Simulation summary

## RhPtAgO4 (Imma, orthorhombic), temperature: 600 K
r²SCAN results
a-axis phonon thermal conductivity κph: 3.5 W/mK
κL,b: 3.4 W/mK
κph ∥ c: 3.0 W/mK

## Hf2N2Se (P63/mmc, hexagonal), temperature: 300 K
r²SCAN results
κ_lat: 17 W/mK
lattice thermal conductivity κl in the absence of isotopic disorder: 19 W/mK
lattice thermal conductivity including grain-boundary scattering (100 nm grains): 11 W/mK
lattice thermal diffusivity: 7.6 mm²/s
CV per unit volume: 2.23 MJ/(m³ K)
anharmonic linewidth/frequency (heat-capacity-weighted, %): 0.62